DFT results

[r2SCAN] silver rhodium fluoride AgRhF6 (space group Fm-3m, no. 225): energy above the hull (EAH) = 63 meV atom⁻¹, cohesive energy (E_coh) = 3.22 eV atom⁻¹, crystal density = 3.68 g/cm3
[r2SCAN] Ba2Zn4In3Ga intermetallic (space group P-4m2, no. 115): λ_dip (reflectance) = 500 nm, reflectivity at the dip = 52 %